Calculated properties

r2SCAN with spin–orbit coupling run on C6H8O4Zn (space group P-1, No. 2), holes (remark: The holes are so heavy that they may hop rather than move in bands, which the calculation assumes) finished: thermopower at 600 K for a doping level of 1e+18 cm⁻³ = 747 uV/K, thermopower at 600 K for a doping level of 1e+19 cm⁻³ = 549 uV/K, thermopower at 600 K for a doping level of 1e+20 cm⁻³ = 351 uV/K, thermopower at 600 K for a doping level of 1e+21 cm⁻³ = 159 uV/K
r2SCAN with spin–orbit coupling run on ordered Hf0.5Ti0.5S2 (space group C2/m, No. 12), holes (remark: The undoped crystal's own electrons and holes change the coefficient by 10 μV/K or more up to 10¹⁸ per cm³ at 600 K and up to 10¹⁹ at 900 K, and the second set's often at heavier doping and lower temperature too. Those values hang on the gap, and on giving electrons and holes the same relaxation time. r2SCAN usually makes a gap too narrow. HSE06 gives these bands a gap of 1.09 eV) finished: thermopower at 600 K for a doping level of 1e+18 cm⁻³ = 329 uV/K, thermopower at 600 K for a doping level of 1e+19 cm⁻³ = 452 uV/K, thermopower at 600 K for a doping level of 1e+20 cm⁻³ = 266 uV/K, thermopower at 600 K for a doping level of 1e+21 cm⁻³ = 99 uV/K
r2SCAN with spin–orbit coupling run on barium strontium sulfide (Ba2SrS3) (space group Immm, No. 71), holes finished: thermopower at 600 K for a doping level of 1e+18 cm⁻³ = 743 uV/K, thermopower at 600 K for a doping level of 1e+19 cm⁻³ = 545 uV/K, thermopower at 600 K for a doping level of 1e+20 cm⁻³ = 352 uV/K, thermopower at 600 K for a doping level of 1e+21 cm⁻³ = 184 uV/K
r2SCAN with spin–orbit coupling run on thallium mercury chloride (TlHg5Cl11) (space group C2/m, No. 12), electrons finished: thermopower at 600 K for a doping level of 1e+18 cm⁻³ = -542 uV/K, thermopower at 600 K for a doping level of 1e+19 cm⁻³ = -345 uV/K, thermopower at 600 K for a doping level of 1e+20 cm⁻³ = -161 uV/K